Calculated properties

Na$_{2}$VO$_{2}$(PO$_{4}$) in P2$_{1}$/c, monoclinic; r2SCAN; elastic constant C$_{11}$: 61.0 GPa; elastic constant C$_{12}$: 27.4 GPa; elastic constant C$_{13}$: 17.4 GPa; elastic constant C$_{22}$: 51.0 GPa; elastic constant C$_{23}$: 19.3 GPa; elastic constant C$_{33}$: 32.3 GPa
Sr$_{2}$UO$_{2}$N$_{2}$ in I4/mmm, tetragonal; HSE06; computed VBM–CBM gap: 2.2 eV
Fe$_{x}$Ta$_{1-x}$B (x = 0.5) in Cmcm, orthorhombic, random alloy; r2SCAN; atomic volume: 10 Å³ per atom
Be$_{2}$Si$_{2}$AsP$_{3}$ in C2, monoclinic; r2SCAN (remark: signs depend on the cell's orientation); piezoelectric stress coefficient e$_{14}$: -0.09 C/m²; piezoelectric stress coefficient e$_{16}$: 0.14 C/m²; piezoelectric stress coefficient e$_{21}$: 0.17 C/m²; piezoelectric stress coefficient e$_{22}$: 0.03 C/m²; piezoelectric stress coefficient e$_{23}$: -0.11 C/m²; piezoelectric stress coefficient e$_{25}$: -0.11 C/m²
Ni$_{3}$AgCuGa$_{3}$ intermetallic in Pmm2, orthorhombic; SCAN; DOS near E$_{F}$ (about ±0.2 eV): 0.472 states/eV per atom
Sc$_{2}$RuCo intermetallic in Fm$\bar{3}$m, cubic, (110) face, 4.4 Å film; PET-OMat-S (machine-learned potential); γ$_{surf}$: 1.6 J/m2
Sr$_{2}$YCu$_{2}$CoO$_{7}$ in Fmmm, orthorhombic; HSE06; max. abs. magnetic moment per Co atom (within atomic spheres): 2.84 μB; max. abs. magnetic moment per Cu atom (within atomic spheres): 0.68 μB; max. abs. magnetic moment per O atom (within atomic spheres): 0.31 μB
magnesium gallium germanide Mg$_{2}$GaGe in P2$_{1}$/m, monoclinic, (010) face, 7.9 Å film; LDA; WF: 4.3 eV
copper gallium diselenide (110) (I$\bar{4}$2d) with a sodium sulfide (111) (Fm$\bar{3}$m) overlayer, lattice match 2; r2SCAN+rVV10 with HSE06 band edges; valence band discontinuity ΔE$_{v}$ (positive if higher in Na$_{2}$S): -1.41 eV; conduction band discontinuity ΔE$_{c}$ (positive if higher in Na$_{2}$S): 0.809 eV
Zr$_{4}$IrZn$_{3}$ intermetallic in Pmmm, orthorhombic; r2SCAN; real part of the dielectric function at 633 nm: -1.2; imaginary part of the dielectric function at 633 nm: 26
Ni$_{14}$CuAl intermetallic in Amm2, orthorhombic; r2SCAN; partial DOS of Ni 3d states at E$_{F}$ per eV and Ni atom: 1.08; partial DOS of Cu 3d states at E$_{F}$ per eV and Cu atom: 0.18; partial DOS of Al 3p states at E$_{F}$ per eV and Al atom: 0.22
D03 Ta$_{3}$W, at 600 K; r2SCAN; phonon frequency below which 50% of the heat is carried: 109 cm^-1; phonon frequency below which 90% of the heat is carried: 150 cm^-1
TlScSeS in R3m, rhombohedral; HSE06; computed VBM–CBM gap: 1.1 eV
Sr2PtPd in Fm-3m; r2SCAN; bulk elastic modulus: 55 GPa
RhPdB in Fdd2; r2SCAN; E$_{f}$: -0.4 eV/atom
barium cadmium lanthanum oxide BaCdLa$_{2}$O$_{5}$ in Immm, orthorhombic; PBEsol; electron effective mass m*: 0.79 m0